Computed values

formula	symmetry	case	method	HSE06 hydrogen interstitial migration energy for three-dimensional diffusion [eV]
lithium orthotantalate (Li₃TaO₄)	P2/c, No. 13	ion: H, by: interstitial, directions: 3	HSE06 (on a learned potential's structures, which DFT didn't relax again where its forces were small, with any size correction from that potential's own relaxations, and in HSE06's lattice)	0.72